PdSi3P4 (P-43m) / r²SCAN+rVV10 / cell volume (8 atoms) 145.5 Å³
RuZn (Pm-3m) / vdW-DF-cx / unit-cell volume 26.65 Å³ / number of formula units Z 1
SnPt2Sb2Te6 (R3m) / rev-vdW-DF2 / unit cell volume (hexagonal axes, 33 atoms) 912.3 Å³
silica (I4/mmm) / GGA-PBEsol / unit cell volume 423.9 Å³ / number of atoms in the cell 24
NaAlO2 (I-42d) / HSE / cell volume V (16 atoms) 195.3 Å³
MgPdTe (F-43m) / r²SCAN / unit cell volume (12 atoms) 257.4 Å³
HgCd3Se4 (P-43m) / HSE / unit cell volume 232.9 Å³ / number of atoms in the cell 8
W2Re2S3Se5 (P3m1) / optB88-vdW / unit cell volume 239.6 Å³ / number of formula units Z 1
Al8As3PSb4 (R-3m) / GGA-PBEsol / unit cell volume (hexagonal axes) 970.7 Å³ / number of formula units Z 3
RuPt5 (C2/m) / GGA-PBEsol / unit-cell volume (Z = 2) 176.9 Å³
WC-type ZrSe (P-6m2) / BEEF-vdW / unit-cell volume 40.72 Å³ / number of formula units Z 1
Ag5NO4Se (P4/nmm) / mBEEF / cell volume V (22 atoms) 335.9 Å³
white tin (tin) / GGA-PBE / cell volume (4 atoms) 113.8 Å³ / volume per atom 28.45 Å³
CeRh3 (Pm-3m) / PBE0 / conventional cell volume (4 atoms) 64.36 Å³
CsTl2NbBr8 (P2/m) / r²SCAN+rVV10 / volume of the conventional unit cell (Z = 1) 421.9 Å³ / volume per atom 35.16 Å³
LaPdPb (P-62m) / r²SCAN / unit cell volume 225.4 Å³ / number of atoms in the cell 9
GaAl4As3Sb2 (R3m) / GGA-PBEsol / volume of the conventional unit cell (hexagonal axes) 761.5 Å³ / number of atoms in the cell 30
FeB-type MnB (Pnma) / r²SCAN / cell volume (Z = 4) 66.72 Å³ / volume per atom 8.340 Å³
SrPbZr2O6 (Pmm2) / GGA-PBEsol / unit cell volume (10 atoms) 143.2 Å³ / volume per atom 14.32 Å³
HfSnS4 (P2/m) / rev-vdW-DF2 / unit-cell volume (6 atoms) 135.9 Å³ / volume per atom 22.64 Å³
rhombohedral TiF3 (R-3c) / MACE-MPA-0 (a learned potential that was trained on PBE), at its own relaxed structure and not DFT's (remark: in space group Pm-3m) / unit cell volume (hexagonal axes, Z = 6) 372.5 Å³ / volume per atom 15.52 Å³
Pt4Se3S (I-42m) / HSE / cell volume V 333.5 Å³ / number of formula units Z 2
C5BCl2MnO5 (Fdd2) / SevenNet-0+D3(BJ) (machine-learned potential) / volume of the conventional unit cell 1928 Å³ / number of formula units Z 8
CsMgAgSe2 (Cmme) / r²SCAN / unit-cell volume 610.9 Å³ / number of atoms in the cell 20 / volume per atom 30.55 Å³
Pt4Ag3 (I4/mmm) / EAM (force field) / unit cell volume 218.1 Å³ / number of formula units Z 2
α-P4S4 (C2/c) / r²SCAN+rVV10 / volume of the conventional unit cell 741.8 Å³ / number of formula units Z 4 / volume per atom 23.18 Å³
Ga3BAsSb2P (Pm) / r²SCAN+SOC / unit cell volume (Z = 1) 177.8 Å³
Pa3Ge (Pm-3m) / r²SCAN / cell volume (4 atoms) 89.64 Å³ / volume per atom 22.41 Å³
CsNaS (P-6m2) / AM05 / volume of the unit cell 98.39 Å³ / number of formula units Z 1 / volume per atom 32.80 Å³
Mg2InGa (P4/mmm) / SevenNet-l3i5 (machine-learned potential) / volume of the unit cell (4 atoms) 85.65 Å³ / volume per atom 21.41 Å³
calcium carbide (I4/mmm) / PET-OMat-S (machine-learned potential) / unit cell volume (Z = 2) 96.54 Å³
NaCuIn2Se4 (C2) / vdW-DF-C09 / cell volume V (16 atoms) 441.3 Å³